Computed values

CoNi2 (space group C2/c, No. 15), (110) slab, t_film = 10.6 Å
functional: GGA-PBEsol
average DOS within approximately ±0.2 eV of the Fermi level: 1.305 states/eV per atom
spin polarization near the Fermi level: -73.09 %
highest spin magnetic moment among all atomic sites: 1.782 μB